{"compound": "cubic Ge19 In4 K4", "space_group": "P4̄3n", "method": "r²SCAN", "cell volume V (54 atoms) [Å³]": 1339}
{"compound": "rhombohedral ordered Hg₀.₅Zn₀.₅S₀.₅Te₀.₅", "space_group": "R3m", "method": "PBEsol", "cell volume V (hexagonal axes) [Å³]": 636.8, "number of atoms in the cell": 24}
{"compound": "MgSnP2O7", "space_group": "P-1", "method": "r²SCAN", "cell volume V (22 atoms) [Å³]": 270.6}
{"compound": "tetragonal Al1 Fe1 Lu2 O6", "space_group": "I4/m", "method": "PBEsol", "remark": "not the ground state", "cell volume V [Å³]": 204.7, "number of formula units Z": 2, "volume per atom [Å³]": 10.24}
{"compound": "tetragonal Ga3 In2 Sb5", "space_group": "I4̄m2", "method": "PET-OMat-S+D3(BJ) (machine-learned potential)", "cell volume V [Å³]": 624.1, "number of formula units Z": 2}
{"compound": "tetragonal Cl2 I2 Mg1 Rb2", "space_group": "I4/mmm", "method": "r²SCAN+rVV10", "cell volume V (14 atoms) [Å³]": 462.4, "volume per atom [Å³]": 33.03}
{"compound": "orthorhombic Ca2 O3 Sc1", "space_group": "Immm", "method": "r²SCAN", "cell volume V (Z = 2) [Å³]": 151.6}
{"compound": "Hf2NbSi", "space_group": "P4/mmm", "method": "PBEsol", "cell volume V [Å³]": 71.92, "number of atoms in the cell": 4}
{"compound": "rock-salt KBr", "space_group": "Fm-3m", "method": "AM05", "cell volume V [Å³]": 296.4, "number of formula units Z": 4}
{"compound": "orthorhombic Cr1 Nb11", "space_group": "Cmmm", "method": "PBEsol", "cell volume V (24 atoms) [Å³]": 407.7}
{"compound": "cubic ordered Mg₀.₂₅Zn₀.₇₅Au", "space_group": "Im3̄m", "method": "r²SCAN", "cell volume V [Å³]": 256.0, "number of atoms in the cell": 16}
{"compound": "SiH3Br", "space_group": "Cmc21", "method": "LDA", "cell volume V (Z = 4) [Å³]": 294.4, "volume per atom [Å³]": 14.72}
{"compound": "RuNi2Si4", "space_group": "R-3m", "method": "GFN1-xTB (tight binding)", "cell volume V (hexagonal axes, Z = 3) [Å³]": 321.4}
{"compound": "ZnGaAsS", "space_group": "Pmn21", "method": "r²SCAN", "cell volume V [Å³]": 169.7, "number of formula units Z": 2}
{"compound": "zinc-blende FeN", "space_group": "F-43m", "method": "PBEsol", "cell volume V (Z = 4) [Å³]": 72.78}
{"compound": "orthorhombic Cs1 I4 Sb1", "space_group": "Cmmm", "method": "PET-MAD-S 1.6 (machine-learned potential)", "cell volume V [Å³]": 658.7, "number of atoms in the cell": 12}